tantalum disulphide (TaS2) [C2/m, #12] was studied in r2SCAN+rVV10, where its conventional cell volume equals 479.5 Å³, its number of atoms in the cell equals 24 and its volume per atom equals 19.98 Å³.
Within MACE-MPA-0 (machine-learned potential), VMo2CrN4 [P3m1, #156] is found to have a conventional cell volume of 74.61 Å³, a number of atoms in the cell of 8 and a volume per atom of 9.327 Å³.
NaHTeO4 [P21/c] was studied in PBE, where its conventional cell volume equals 416.4 Å³ and its number of formula units Z equals 4.
Within r²SCAN, CuBS2 [I-42d, #122] is found to have a conventional cell volume of 224.9 Å³ and a number of atoms in the cell of 16.
Within optB86b-vdW, CuBeTe2 [P-4m2] is found to have a conventional cell volume (Z = 1) of 94.44 Å³ and a volume per atom of 23.61 Å³.
La24BiTi7O48 [Cm, #8] was studied in HSE06, where its conventional cell volume (Z = 2) equals 2586 Å³.
Within r2SCAN+rVV10, Bi3SbSe6 [Cm] is found to have a conventional cell volume of 572.8 Å³ and a number of atoms in the cell of 20.
Within PBEsol, TaGaCo2 [I4/mmm] is found to have a conventional cell volume of 101.6 Å³ and a number of atoms in the cell of 8.
Sb2OSeS [C2/m, #12] was studied in r2SCAN+D4, where its conventional cell volume (Z = 4) equals 461.2 Å³.
WSTe [P3m1, #156] was studied in rVV10, where its conventional cell volume (Z = 1) equals 66.87 Å³.
Within PET-OMat-S (machine-learned potential), CuMn4AlSe8 [F-43m, #216] is found to have a conventional cell volume (Z = 4) of 1197 Å³.
Zr5Sn3 [P63/mcm] was studied in r²SCAN, where its conventional cell volume equals 364.5 Å³ and its number of atoms in the cell equals 16.